DFT results

With r²SCAN, we obtain for the Zr-Co-Al compound Zr3Co8Al (space group R3m, no. 160) a mean formation energy of a set of vacancies of 1.59 eV.
With r²SCAN, we obtain for calcium yttrium silicide (CaYSi2) (space group Amm2, no. 38) a mean formation energy of a set of vacancies of 1.65 eV.
With r²SCAN, we obtain for La2MgNi9 (space group R3m) a mean formation energy of a set of vacancies of 0.69 eV.
Calculations on 6H-CaAlSi with r²SCAN yield a mean formation energy of a set of vacancies of 1.19 eV.
With r²SCAN, we obtain for L12 Fe3Ga a mean formation energy of a set of vacancies of 1.81 eV.
Calculations on lanthanum nickel silicide (LaNi2Si2) (space group I4/mmm, no. 139) with PBEsol yield a mean formation energy of a set of vacancies of 1.89 eV.